DFT results

Within PBEsol+DMFT, ordered Mo0.25W0.75 (#225) is found to have a γ of 1.227 mJ/(mol K²).
ZrV2C (#63) was studied in PBEsol+DMFT, where its γ equals 7.700 mJ/(mol K²).
Within PBEsol+DMFT, BaRhPb3 (#107) is found to have a γ of 4.990 mJ/(mol K²).
LiLaCoCu (#5) was studied in PBEsol+DMFT, where its γ equals 5.280 mJ/(mol K²).
Within PBEsol+DMFT, Nb2Ir3Co3 (Amm2) is found to have a γ of 19.536 mJ/(mol K²).
Within PBEsol+DMFT, Sr2NiSi3 (#25) is found to have a γ of 5.328 mJ/(mol K²).
Ni2CuGa3 (#164) was studied in PBEsol+DMFT, where its γ equals 4.692 mJ/(mol K²).
TiPt3Ag2 (P2/m) was studied in PBEsol+DMFT, where its γ equals 6.540 mJ/(mol K²).